First-principles data

DFT (r2SCAN) run on Ta2Si (space group I4/mcm), dilute La solute (remark: it replaces Ta) finished: heat of solution ΔH_sol at the solubility limit = 3.37 eV, solute relaxation volume = 11.4 Å³ per solute atom
DFT (r2SCAN) run on TaDyPbRaO₆ (space group P2₁/c) (remark: 4f levels left out) finished: calculated smallest direct band-gap energy Eg,dir = 4.06 eV